First-principles data

orthorhombic CsRb2K2Br5 (space group Immm) was studied in r2SCAN+rVV10, where its net magnetic moment equals 0.00 μB/formula unit.

Within r2SCAN+rVV10, monoclinic Cs2NaVTe4 (space group C2) is found to have a total magnetic moment of 0.00 μB per formula unit.

Within DFT (r2SCAN), orthorhombic TlNO2 (space group Cmc21) is found to have a total magnetic moment per formula unit of 0.00 μB.

orthorhombic CaYRu2O6 (space group Imm2) was studied in DFT (r2SCAN), where its total spin moment equals 3.0 μB/formula unit.

monoclinic V3O7 (space group P21/m) was studied in r2SCAN+rVV10 (remark: the magnetic order is undecided), where its net moment equals 1.0 μB/formula unit.

Fr3Cu2Cl8 (space group C2/m) was studied in r2SCAN+rVV10, where its total magnetic moment equals 0.00 μB per formula unit.

Within DFT (r2SCAN), triclinic ZrTi5N5 (space group P1) is found to have a total magnetic moment per formula unit of 0.00 μB.

NaCaYF6 (space group P3) was studied in DFT (r2SCAN), where its magnetic moment per formula unit equals 0.00 μB.

cubic Cu3TiS4 (space group P-43m) was studied in DFT (r2SCAN), where its net magnetic moment equals 0.81 μB/formula unit.

monoclinic MgMnSi2O6 (space group C2/c) was studied in r2SCAN+U, where its magnetic moment equals 0.00 μB per formula unit.

Within r2SCANh, KNO3 (space group R3m) is found to have a total spin moment of 0.00 μB per formula unit.

Within r2SCAN+rVV10, cubic MgIn2Se4 (space group Fd-3m) is found to have a total spin moment of 0.00 μB/formula unit.

Within LAK, cubic AcAs (space group Fm-3m) is found to have a magnetic moment of 0.00 μB/formula unit.

Within DFT (r2SCAN), trigonal FeNiAl2Si (space group P3m1) is found to have a magnetic moment per formula unit of 1.22 μB.

Within DFT (PBEsol), Mn2CoPdSb2 (space group R3m) (remark: another spin order may be lower) is found to have a net magnetic moment of 7.25 μB per formula unit.

Within r2SCAN+rVV10, tetragonal KLiSe (space group P4/nmm) is found to have a total spin moment of 0.00 μB per formula unit.

Within hybrid DFT (HSE06), triclinic Sr2Ca2Bi3PaO12 (space group P1) is found to have a total magnetic moment of 0.00 μB/formula unit.

HfV2O6 (space group P-3m1) was studied in DFT (r2SCAN) (remark: another spin order may be lower), where its total spin moment per formula unit equals 2.00 μB.

PdGa2O3 (space group C2/m) was studied in DFT (r2SCAN) (remark: the magnetic order is undecided), where its net magnetic moment equals 0.40 μB/formula unit.

cubic Ba4Sn3SbO12 (space group Im-3m) was studied in DFT (PBEsol), where its magnetic moment equals 0.00 μB per formula unit.

Within r2SCAN+D4, trigonal HgSe (space group P-3m1) is found to have a net magnetic moment per formula unit of 0.00 μB.

cubic Hf15NbNi16Sn16 (space group I-43m) was studied in DFT (r2SCAN), where its magnetic moment equals 0.00 μB per formula unit.

Within DFT (PBEsol), orthorhombic Ti4Ru2Fe4Ir2Zn3Ga (space group Fmm2) (remark: another spin order may be lower) is found to have a net moment of 4.13 μB per formula unit.

triclinic MnGa2S3O (space group P1) was studied in hybrid DFT (HSE06) (remark: another spin order may be lower), where its net moment equals 5.00 μB/formula unit.